Computed values

At the r2SCAN with HSE06 band edges level, fluorine incorporated on the selenium sublattice (F_Se) in AgCuGa₂Se₄ (space group I4̄, #82) (at the defect's most favorable μ limit) shows a formation energy with the Fermi level at midgap of 1.37 eV.
At the r2SCAN with HSE06 band edges level, F on O's site in In2TiO5 (space group Pnma) (site 4c at 0.37 0.25 0.15, in the growth that favours it most) shows a formation energy with the Fermi level at midgap of -1.30 eV.
At the r2SCAN+rVV10 with HSE06 band edges level, fluorine incorporated on the tellurium sublattice (F_Te) in Cd₂TeSe (space group I4̄2d, #122) (at the defect's most favorable μ limit) shows a formation energy with the Fermi level at midgap of 1.06 eV.
According to r2SCAN+rVV10 with HSE06 band edges, Sm replacing Ag in AgZnInSe3 (space group Cm, No. 8) (at the chemical potential limit most favorable to the defect) (remark: further charges may be stable) has a formation energy with the Fermi level at midgap of 2.13 eV.
At the r2SCAN with HSE06 band edges level, oxygen incorporated on the fluorine sublattice (O_F) in ZnPdF₆ (space group R3̄, #148) (at the defect's most favorable μ limit) (remark: further charges may be stable) shows a formation energy with the Fermi level at midgap of 2.27 eV.
At the r2SCAN with HSE06 band edges level, La on Si's site in 4H-SiC (space group P63mc) (site 2a at 0 0 0, in the growth that favours it most) shows a formation energy with the Fermi level at midgap of 6.01 eV.
According to r2SCAN with HSE06 band edges, K on Ba's site in Ba2CaC6O6N6 (space group R-3) (in equilibrium with the phases into which the crystal would decompose) (remark: further charges may be stable) has a formation energy with the Fermi level at midgap of 0.84 eV.
According to r2SCAN with HSE06 band edges, oxygen on the fluorine site (O_F) in Zr(PO₄)F (space group C2/c, #15) (at the defect's most favorable μ limit) (remark: further charges may be stable) has a formation energy with the Fermi level at midgap of 0.13 eV.
According to r2SCAN with HSE06 band edges, interstitial sulfur (Sᵢ) in MgS (space group R3m, #160) (at the defect's most favorable μ limit) has a formation energy with the Fermi level at midgap of 1.46 eV.
At the r2SCAN with HSE06 band edges level, a copper vacancy (V_Cu) in enargite-type Cu₃SbS₄ (4b site (0.25, 0.33, 0.5), under growth conditions most favorable to the defect) (remark: further charges may be stable) shows a formation energy with the Fermi level at midgap of 0.31 eV.
At the r2SCAN with HSE06 band edges level, Mg vacancy in MgAgSb (space group I-4c2) (in the growth that favours it most) shows a formation energy with the Fermi level at midgap of 0.41 eV.
According to r2SCAN with HSE06 band edges, an oxygen vacancy (V_O) in Ba₂Y(CO₃)₂F₃ (space group Pbcn, #60) (8d site (0.2, 0.12, 0.86), growth conditions most favorable to the defect) (remark: further charges may be stable) has a formation energy with the Fermi level at midgap of 2.16 eV.
According to r2SCAN+rVV10 with HSE06 band edges, tellurium on the bismuth site (Te_Bi) in rhombohedral Bi₂Te₃ (space group R3̄m, #166) (at the defect's most favorable μ limit) has a formation energy with the Fermi level at midgap of 0.57 eV.
According to r2SCAN+rVV10 with HSE06 band edges, an antimony vacancy (V_Sb) in SrLaSbTe (space group R3m, #160) (at the defect's most favorable μ limit) (remark: further charges may be stable) has a formation energy with the Fermi level at midgap of 0.33 eV.
According to r2SCAN with HSE06 band edges, interstitial Al in Al4TiO8 (space group C2/m) (in the growth that favours it most) (remark: further charges may be stable) has a formation energy with the Fermi level at midgap of -2.25 eV.
At the r2SCAN with HSE06 band edges level, nitrogen incorporated on the oxygen sublattice (N_O) in α-Ga₄GeO₈ (4i site at (0.11, 0, 0.7), under the growth conditions most favorable for the defect) shows a formation energy with the Fermi level at midgap of 2.69 eV.
According to r2SCAN with HSE06 band edges, a fluorine vacancy (V_F) in YAgMgF₆ (space group P4₂nm, #102) (Wyckoff 4c, x = 0.17, y = 0.17, z = 0.51, in the chemical potential limit that most favors the defect) (remark: further charges may be stable) has a formation energy with the Fermi level at midgap of 2.54 eV.
At the r2SCAN with HSE06 band edges level, La on Sr's site in alpha-NaFeO2-type SrHfN2 (space group R-3m) (in the growth that favours it most) (remark: Its formation energy is below zero at every Fermi level, so either the crystal takes up this defect in bulk, or a competing phase that would limit it isn't listed) shows a formation energy with the Fermi level at midgap of -0.85 eV.
At the r2SCAN with HSE06 band edges level, N on O's site in Th2O(PO4)2 (space group Cmce) (site 16g at 0.17 0.18 0.42, in the growth that favours it most) shows a formation energy with the Fermi level at midgap of 1.44 eV.
According to r2SCAN with HSE06 band edges, a potassium vacancy (V_K) in KH (space group Fm3̄m, #225) (in equilibrium with the host's decomposition products) (remark: further charges may be stable) has a formation energy with the Fermi level at midgap of 1.99 eV.
At the r2SCAN with HSE06 band edges level, oxygen incorporated on the nitrogen sublattice (O_N) in SrSi₆N₈ (space group Imm2, #44) (Wyckoff 4c, x = 0.21, y = 0, z = 0.56, in the chemical potential limit that most favors the defect) shows a formation energy with the Fermi level at midgap of -0.05 eV.
At the r2SCAN with HSE06 band edges level, sulfur on the phosphorus site (S_P) in CdGa₄P₄S (space group R3m, #160) (under growth conditions most conducive to the defect, on the 3a site at (0, 0, 0.05)) shows a formation energy with the Fermi level at midgap of 0.31 eV.
According to r2SCAN with HSE06 band edges, Ag on Bi's site in AgBiF4 (space group P4/mmm) (in the growth that favours it most) (remark: further charges may be stable) has a formation energy with the Fermi level at midgap of -1.25 eV.
According to r2SCAN with HSE06 band edges, potassium incorporated on the barium sublattice (K_Ba) in BaCu₂O₂ (space group I4₁/amd, #141) (at the defect's most favorable μ limit) has a formation energy with the Fermi level at midgap of -0.51 eV.